compound; symmetry; case; functional; remark; result
TaTe2Cl2; C2/m; -; r2SCAN+rVV10 shifted to the HSE06 gap; -; "RI (long-wavelength limit) 3.23; ion-clamped dielectric constant 10.5; n(589 nm) 3.33; Δn (long-wavelength limit) 0.955; optical birefringence at 589 nm 0.900; threshold energy for direct absorption of 1 per micrometer 0.61 eV"
Ba2RuIr3O12; Cm; -; r2SCAN; -; magnetic moment 0.0 Bohr magnetons per atom
monoclinic HfSbTe₄; C2/m; -; r2SCAN+rVV10; -; Fermi-level density of states g(EF) in the presence of SOC 0.46 per eV per atom
1T-Li₂MnO₂; -; 300 K; r2SCAN+U; -; "frequency below which phonons contribute 50% of κL 95 cm⁻¹; frequency below which phonons contribute 90% of κL 349 cm⁻¹"
Bi-V; -; -; r2SCAN+rVV10; -; "interband ε2 at 3 eV 14; interband ε2 at 5 eV 1.8"
triclinic C₂₂H₂₈Cd₃N₂O₁₄P₂; P1̄; -; r2SCAN+rVV10; -; CBM effective mass 15.00 m0
rhombohedral GeSb₂Se₄; R3̄m; electrons as charge carriers; HSE06+SOC; -; "S (300 K, doping 1e+18 cm⁻³) -266 μV K⁻¹; S (300 K, doping 1e+19 cm⁻³) -114 μV K⁻¹; S (300 K, doping 1e+20 cm⁻³) -49 μV K⁻¹"
rhombohedral TiNb₃O₆ (titanium niobium oxide); R3̄; -; r2SCAN+U; without LO-TO splitting; highest optical phonon frequency at Γ 735 cm⁻¹
CoSbAs; P21/c; -; r2SCAN; -; "As 4s orbital occupancy per atom 1.7; occupied As 4s band centre relative to the VBM -11.26 eV; As 4p orbital occupancy per atom 3.5; occupied As 4p band centre relative to the VBM -3.69 eV"
monoclinic Rb₈O₃I₂; C2/m; -; r2SCAN+rVV10; -; volume per atom 38 A^3/atom
rhombohedral B₆P(101̄1) deposited on tetragonal MgH₂(100); -; -; r2SCAN+rVV10 with HSE06 band edges; -; "ΔEv (film relative to the substrate) 1.64 eV; ΔEc (film relative to the substrate) -0.0352 eV"
tetragonal La₂MnO₂Se₂; P4̄m2; -; r2SCAN; -; "valence-band hole effective mass within the ab plane 1.6 m0; c-axis hole effective mass 6.6 m0"
tetragonal CsPbBr₃; -; -; HSE06+SOC; -; thermoelectric power of the undoped crystal at 900 K with density-of-states scattering 21 μV K⁻¹
MAX-phase Mn₂GaC; -; -; r2SCAN; -; "absorption cross section per unit volume of a small sphere in water from 400 to 700 nm 12 μm²/μm³; absorption cross section per unit volume of a small sphere in water from 700 to 1350 nm 3.9 μm²/μm³"
tetragonal MgZr₂Rh₂ intermetallic; P4/mbm; -; r2SCAN; -; "⟨V_Bader⟩(Mg) 8.0 Å^3; ⟨V_Bader⟩(Zr) 14.8 Å^3; ⟨V_Bader⟩(Rh) 27.9 Å^3"
Cs2TcI5Br; I4mm; -; r2SCAN+rVV10; -; "mean Bader charge on cesium atoms 0.83 e; mean Bader charge on technetium atoms 1.11 e; mean Bader charge on iodine atoms -0.44 e; mean Bader charge on bromine atoms -0.55 e"
orthorhombic HoNiAl₂ intermetallic; Cmcm; (010) surface plane, outermost layer Ho, subsurface 2 Al; r2SCAN; -; mean of the two principal surface stresses (tension positive) 0.3 N/m
monoclinic MnCrVSe₄ (manganese chromium vanadium selenide); Cm; 600 K; r2SCAN; -; "median free path of the heat carriers 9.5 nm; median speed of heat-carrying phonons 2.3 km s⁻¹; median relaxation time of heat-carrying phonons 4.0 ps"
tetragonal Ta₂S (tantalum sulfide); P4/nmm; -; r2SCAN+rVV10; -; magnetic moment 0.0 Bohr magnetons per atom
tetragonal MgZrMo intermetallic; P4/nmm; -; r2SCAN; -; "mean Bader charge on magnesium atoms 0.45 e; mean Bader charge on zirconium atoms 0.29 e; mean Bader charge on molybdenum atoms -0.75 e"
orthorhombic KYP₂Se₆; P2₁2₁2₁; -; r2SCAN+rVV10; -; "electron effective mass along [100] 0.86 m0; b-axis electron effective mass 1.5 m0; me*[001] 1.7 m0"
trigonal Ba₂CaS₃ (barium calcium sulfide); P3̄m1; -; r2SCAN; -; volume per atom 30 A^3/atom
orthorhombic MnCrB₂ (manganese chromium boride); Amm2; -; r2SCAN; -; "crystallographic density Dx 6.339 g cm⁻³; nearest-neighbor distance averaged over all atoms 1.982 Å; lattice parameter a 2.931 Å; cell length b 2.966 Å; unit cell dimension c 7.747 Å; average Mn-site bond length (7 nearest neighbors) 2.192 Å"
NaPrO2; I41/amd; Zr on Pr's site; r2SCAN with HSE06 band edges; "further charges may be stable; 4f levels left out"; "charge-state transition level (1+/0) referenced to the VBM 4.32 eV; charge-state transition level (1+/0) under the CBM 0.42 eV"
monoclinic C₁₆H₁₆N₂O₂Pd; P2₁/c; -; r2SCAN+rVV10; -; "distance to the convex hull 189 meV atom⁻¹; E_coh 5.00 eV atom⁻¹; crystallographic density Dx 1.89 g cm⁻³"
rhombohedral Ca₂AsI; R3̄m; 300 K; r2SCAN+rVV10; -; "phonon frequency below which 50% of the heat is carried for a grain size of 100 nm 64 cm⁻¹; phonon frequency below which 90% of the heat is carried for a grain size of 100 nm 185 cm⁻¹"
HgSi2O5; P4/ncc; -; r2SCAN; -; enthalpy of formation -2.3 eV atom⁻¹
EuAl3(BO3)4; C2; -; r2SCAN; -; "mean Bader charge on europium atoms 2.17 e; mean Bader charge on aluminum atoms 2.61 e; mean Bader charge on boron atoms 2.43 e; mean Bader charge on oxygen atoms -1.64 e"
monoclinic AsOCl; C2; -; r2SCAN+rVV10; -; "electron effective mass mn* (density of states) 1.9 m0; electron effective density of states (Nc) at room temperature 6.4e+19 cm^-3; energy separation to the next conduction band 0.85 eV; hole effective mass 1.4 m0; hole DOS effective mass 1.6 m0; effective density of states for holes at room temperature 5e+19 cm^-3"
hexagonal Mn₄GaAlN₂ (manganese gallium aluminum nitride); P6̄m2; lattice fixed to that of Ti₄GaAlN₂; HSE06; -; largest atomic spin magnetic moment 3.851 Bohr magnetons
tetragonal SrCu₂F₈ (strontium copper fluoride); I4̄; -; r2SCAN; -; c-axis hole effective mass 28 m0
orthorhombic Ir₂Si (iridium silicide); Pnma; V_Ir⁰ defect, Ir-rich regime; r2SCAN; -; E_f 0.9 eV